Within r2SCAN+rVV10, SrPb5Br12 [C2/m] is found to have a Vzz(Sr) of 2.19 ×10²¹ V/m², an electric field gradient asymmetry η at the strontium nucleus of 0.00, a Sr NQCC (absolute value) of 16.1 MHz and a maximum strontium nuclear quadrupole resonance (NQR) frequency of 2.69 MHz.
Within r²SCAN, BaPt3GeSi [Cmcm] is found to have a Vzz(Ba) of 3.84 ×10²¹ V/m², an electric field gradient asymmetry η at the barium nucleus of 0.41, a Ba NQCC (absolute value) of 21.9 MHz, a maximum barium nuclear quadrupole resonance (NQR) frequency of 11.3 MHz and a Vzz(Ge) of 7.90 ×10²¹ V/m².
Within r2SCAN+rVV10, alpha-RhBi4 is found to have a Vzz(Bi) of 25.5 ×10²¹ V/m², an electric field gradient asymmetry η at the bismuth nucleus of 0.09, a Bi NQCC (absolute value) of 261 MHz and a maximum bismuth nuclear quadrupole resonance (NQR) frequency of 43.4 MHz.
PdGe3Te4 [Imm2] was studied in r2SCAN+rVV10, where its Vzz(Pd) equals -0.98 ×10²¹ V/m², its electric field gradient asymmetry η at the palladium nucleus equals 0.48, its Pd NQCC (absolute value) equals 15.7 MHz and its maximum palladium nuclear quadrupole resonance (NQR) frequency equals 4.51 MHz.
Within r2SCAN+U, Fe2(PO4)3 [R-3c] is found to have a Vzz(Fe) of 0.74 ×10²¹ V/m², an electric field gradient asymmetry η at the iron nucleus of 0.00, a Vzz(P) of -0.84 ×10²¹ V/m² and an electric field gradient asymmetry η at the phosphorus nucleus of 0.87.
Within r²SCAN, Ni6RhPt5 [Immm] is found to have a Vzz(Rh) of 2.37 ×10²¹ V/m² and an electric field gradient asymmetry η at the rhodium nucleus of 0.29.
RbLiNpO3 [Cmcm] was studied in r2SCAN+U, where its Vzz(Rb) equals 5.05 ×10²¹ V/m², its electric field gradient asymmetry η at the rubidium nucleus equals 0.02, its Rb NQCC (absolute value) equals 16.3 MHz, its maximum rubidium nuclear quadrupole resonance (NQR) frequency equals 8.15 MHz, its Vzz(Li) equals -0.143 ×10²¹ V/m² and its electric field gradient asymmetry η at the lithium nucleus equals 0.78.
Within r2SCAN+rVV10, Ag2HgSnTe2S2 [Fmm2] is found to have a Vzz(Ag) of 5.84 ×10²¹ V/m², an electric field gradient asymmetry η at the silver nucleus of 0.51, a Vzz(Sn) of -0.76 ×10²¹ V/m², a Vzz(Te) of -46.8 ×10²¹ V/m² and an electric field gradient asymmetry η at the tellurium nucleus of 0.78.
Within r²SCAN, ThPb [I41/amd] is found to have a Vzz(Th) of 16.4 ×10²¹ V/m², an electric field gradient asymmetry η at the thorium nucleus of 0.00, a Th NQCC (absolute value) of 1237 MHz, a maximum thorium nuclear quadrupole resonance (NQR) frequency of 371 MHz, a Vzz(Pb) of 43.7 ×10²¹ V/m² and an electric field gradient asymmetry η at the lead nucleus of 0.00.
VCr5Ir6 [Immm] was studied in r²SCAN, where its Vzz(V) equals -1.38 ×10²¹ V/m², its electric field gradient asymmetry η at the vanadium nucleus equals 0.46, its V NQCC (absolute value) equals 1.73 MHz and its maximum vanadium nuclear quadrupole resonance (NQR) frequency equals 0.362 MHz.
HP-KB3O5 was studied in r²SCAN, where its Vzz(K) equals -3.66 ×10²¹ V/m², its electric field gradient asymmetry η at the potassium nucleus equals 0.31, its K NQCC (absolute value) equals 5.33 MHz and its maximum potassium nuclear quadrupole resonance (NQR) frequency equals 2.71 MHz.
Within r²SCAN, Zr3Pd4Ge4 [Immm] is found to have a Vzz(Pd) of -1.91 ×10²¹ V/m², an electric field gradient asymmetry η at the palladium nucleus of 0.43, a Pd NQCC (absolute value) of 30.5 MHz and a maximum palladium nuclear quadrupole resonance (NQR) frequency of 8.84 MHz.
Hf6Al2N [Fm-3m] was studied in r²SCAN, where its Vzz(Hf) equals -33.1 ×10²¹ V/m², its electric field gradient asymmetry η at the hafnium nucleus equals 0.00, its Hf NQCC (absolute value) equals 2699 MHz, its maximum hafnium nuclear quadrupole resonance (NQR) frequency equals 578 MHz, its Vzz(Al) equals 0.00 ×10²¹ V/m² and its Vzz(N) equals 0.00 ×10²¹ V/m².
Zr4InBi2 [I-42d] was studied in r²SCAN, where its Vzz(Zr) equals 3.07 ×10²¹ V/m², its electric field gradient asymmetry η at the zirconium nucleus equals 0.83, its Zr NQCC (absolute value) equals 13.1 MHz, its maximum zirconium nuclear quadrupole resonance (NQR) frequency equals 3.56 MHz, its Vzz(In) equals 0.16 ×10²¹ V/m² and its electric field gradient asymmetry η at the indium nucleus equals 0.00.
Hg2AsF6 [C2/m] was studied in r2SCAN+rVV10, where its Vzz(As) equals 0.51 ×10²¹ V/m², its electric field gradient asymmetry η at the arsenic nucleus equals 0.80, its As NQCC (absolute value) equals 3.86 MHz and its maximum arsenic nuclear quadrupole resonance (NQR) frequency equals 2.13 MHz.
Sc5Zn2Bi [I4/mcm] was studied in r²SCAN, where its Vzz(Zn) equals -4.45 ×10²¹ V/m², its electric field gradient asymmetry η at the zinc nucleus equals 0.50, its Zn NQCC (absolute value) equals 13.1 MHz, its maximum zinc nuclear quadrupole resonance (NQR) frequency equals 3.77 MHz, its Vzz(Bi) equals -12.9 ×10²¹ V/m² and its electric field gradient asymmetry η at the bismuth nucleus equals 0.00.
Within r²SCAN, Li5TcO6 [C2/m] is found to have a Vzz(Tc) of -2.58 ×10²¹ V/m², an electric field gradient asymmetry η at the technetium nucleus of 0.27, a Tc NQCC (absolute value) of 8.03 MHz and a maximum technetium nuclear quadrupole resonance (NQR) frequency of 1.33 MHz.
Within r²SCAN, Na2Mg2RuH8 [Pbam] is found to have a Vzz(Na) of -0.97 ×10²¹ V/m², an electric field gradient asymmetry η at the sodium nucleus of 0.59, a Na NQCC (absolute value) of 2.43 MHz, a maximum sodium nuclear quadrupole resonance (NQR) frequency of 1.28 MHz, a Vzz(Mg) of 0.85 ×10²¹ V/m² and an electric field gradient asymmetry η at the magnesium nucleus of 0.13.
Cu2C2N3H2Cl2 [Imma] was studied in r²SCAN, where its Vzz(C) equals -2.15 ×10²¹ V/m², its electric field gradient asymmetry η at the carbon nucleus equals 0.40, its Vzz(H) equals 2.92 ×10²¹ V/m², its electric field gradient asymmetry η at the hydrogen nucleus equals 0.09, its H NQCC (absolute value) equals 0.202 MHz and its maximum hydrogen nuclear quadrupole resonance (NQR) frequency equals 0.156 MHz.
Ca2RhRuO6 [P21/c] was studied in r²SCAN, where its Vzz(Ru) equals -2.10 ×10²¹ V/m², its electric field gradient asymmetry η at the ruthenium nucleus equals 0.42, its Ru NQCC (absolute value) equals 23.4 MHz and its maximum ruthenium nuclear quadrupole resonance (NQR) frequency equals 6.78 MHz.
LaCuBr4 [C2/c] was studied in r2SCAN+rVV10, where its Vzz(La) equals 8.81 ×10²¹ V/m², its electric field gradient asymmetry η at the lanthanum nucleus equals 0.13, its La NQCC (absolute value) equals 43.9 MHz, its maximum lanthanum nuclear quadrupole resonance (NQR) frequency equals 9.38 MHz, its Vzz(Cu) equals 1.55 ×10²¹ V/m² and its electric field gradient asymmetry η at the copper nucleus equals 0.49.
LaPt2CuAl [I-4m2] was studied in r²SCAN, where its Vzz(La) equals 8.55 ×10²¹ V/m², its electric field gradient asymmetry η at the lanthanum nucleus equals 0.00, its La NQCC (absolute value) equals 42.6 MHz, its maximum lanthanum nuclear quadrupole resonance (NQR) frequency equals 9.13 MHz, its Vzz(Cu) equals 0.42 ×10²¹ V/m² and its electric field gradient asymmetry η at the copper nucleus equals 0.00.
Sc2GeSi [P21/m] was studied in r²SCAN, where its Vzz(Ge) equals -6.62 ×10²¹ V/m², its electric field gradient asymmetry η at the germanium nucleus equals 0.27, its Ge NQCC (absolute value) equals 31.4 MHz, its maximum germanium nuclear quadrupole resonance (NQR) frequency equals 5.20 MHz, its Vzz(Si) equals -3.04 ×10²¹ V/m² and its electric field gradient asymmetry η at the silicon nucleus equals 0.25.
Within r²SCAN, SrFe2Ga9 [P6/mmm] is found to have a Vzz(Sr) of -0.66 ×10²¹ V/m², an electric field gradient asymmetry η at the strontium nucleus of 0.00, a Sr NQCC (absolute value) of 4.88 MHz, a maximum strontium nuclear quadrupole resonance (NQR) frequency of 0.814 MHz, a Vzz(Fe) of 6.40 ×10²¹ V/m² and an electric field gradient asymmetry η at the iron nucleus of 0.00.